First-principles data

crystal & symmetry & method & result \\
\hline
Nb2WB6 & R-3m & DFT (r2SCAN) & volume of the unit cell (hexagonal axes) 244.7 Å³; number of atoms in the cell 27 \\
CaCs$_{2}$GeCl$_{6}$ & Fm$\bar{3}$m & r2SCAN+rVV10 & volume of the unit cell 1204 Å³; number of atoms in the cell 40 \\
MoCrNb & P3m1 & MACE-MPA-0 (machine-learned potential) & volume of the unit cell (Z = 1) 45.42 Å³ \\
SnHgS2 & P-3m1 & PET-OMAD-S (machine-learned potential) & volume of the unit cell (4 atoms) 100.4 Å³; volume per atom 25.10 Å³ \\
Sn$_{3}$AlBa & P$\bar{6}$m2 & DFT (r2SCAN) & volume of the unit cell 151.6 Å³; number of formula units Z 1 \\
SnNi$_{4}$SiO$_{8}$ & F$\bar{4}$3m & r2SCAN+rVV10 & volume of the unit cell 566.9 Å³; number of formula units Z 4 \\
SnIrZrLi & F$\bar{4}$3m & r2SCAN+D3(BJ) & volume of the unit cell 265.3 Å³; number of atoms in the cell 16; volume per atom 16.58 Å³ \\
Fe2GeSi & P-6m2 & DFT (PBEsol) & volume of the unit cell 157.8 Å³; number of atoms in the cell 12 \\
PbGaY & F$\bar{4}$3m & DFT (LDA) & volume of the unit cell (12 atoms) 305.3 Å³; volume per atom 25.44 Å³ \\
Pt$_{9}$Zr$_{2}$Sc & P4/mmm & DFT (r2SCAN) & volume of the unit cell (Z = 1) 193.1 Å³ \\
AlPtSr$_{2}$ & Amm2 & DFT (r2SCAN) & volume of the unit cell 240.2 Å³; number of formula units Z 2; volume per atom 30.02 Å³ \\
CdI2-type MgCl$_{2}$ & - & PBE+D3(BJ) & volume of the unit cell 66.21 Å³; number of atoms in the cell 3 \\
HfBa$_{2}$F$_{8}$ & Pnma & DFT (r2SCAN) & volume of the unit cell (44 atoms) 645.5 Å³ \\
zinc blende InN & - & GFN1-xTB (tight binding) & volume of the unit cell (8 atoms) 139.3 Å³ \\
ZrNiTe$_{2}$ & P$\bar{3}$m1 & DFT (r2SCAN) & volume of the unit cell 86.68 Å³; number of formula units Z 1 \\
AlGa$_{4}$InNAs$_{5}$ & Cm & DFT (LDA) & volume of the unit cell (Z = 2) 500.3 Å³ \\
K4IrO5 & I4 & DFT (r2SCAN) & volume of the unit cell 347.8 Å³; number of formula units Z 2 \\
MnMo$_{2}$Hf & F$\bar{4}$3m & DFT (PBEsol) & volume of the unit cell (Z = 4) 241.7 Å³ \\
IrCr & P$\bar{6}$m2 & PET-OMat-S (machine-learned potential) & volume of the unit cell 26.22 Å³; number of atoms in the cell 2 \\
Ba4W2SO7 & C2/m & hybrid DFT (HSE06) & volume of the unit cell 466.8 Å³; number of atoms in the cell 28; volume per atom 16.67 Å³ \\
NpTh$_{4}$S$_{10}$ & I4/m & DFT (r2SCAN) & volume of the unit cell (Z = 2) 733.5 Å³ \\
Ni$_{2}$PtSi$_{4}$ & R$\bar{3}$m & GFN1-xTB (tight binding) & volume of the unit cell (hexagonal axes, 21 atoms) 320.6 Å³ \\
Zr$_{2}$NCl & P$\bar{6}$m2 & DFT (PBE) & volume of the unit cell (4 atoms) 60.84 Å³ \\
NO2 & Cm & r2SCAN+D4 & volume of the unit cell (12 atoms) 153.1 Å³ \\
LaPdAgGe2 & I-4m2 & DFT (r2SCAN) & volume of the unit cell 201.2 Å³; number of atoms in the cell 10; volume per atom 20.12 Å³ \\
ZnCd$_{4}$S$_{5}$ & I$\bar{4}$m2 & BEEF-vdW & volume of the unit cell 505.8 Å³; number of formula units Z 2 \\
CsKU2O7 & P4/mmm & DFT (r2SCAN) & volume of the unit cell (11 atoms) 198.4 Å³; volume per atom 18.04 Å³ \\
CuIr$_{2}$Sc$_{3}$ & P4/mmm & DFT (r2SCAN) & volume of the unit cell 100.6 Å³; number of formula units Z 1; volume per atom 16.76 Å³ \\
AgAl2Te4 & P-42m & AM05 & volume of the unit cell (7 atoms) 218.5 Å³; volume per atom 31.21 Å³ \\
HfZrO4 & Pban & SevenNet-0 (machine-learned potential) & volume of the unit cell (12 atoms) 138.1 Å³; volume per atom 11.51 Å³ \\
Al$_{3}$In$_{5}$N$_{4}$Sb$_{4}$ & R3m & DFT (r2SCAN) & volume of the unit cell (hexagonal axes) 1030 Å³; number of atoms in the cell 48 \\
C$_{6}$HI$_{2}$N$_{3}$O$_{6}$ & C2 & HSE06+D3 & volume of the unit cell (Z = 2) 565.2 Å³ \\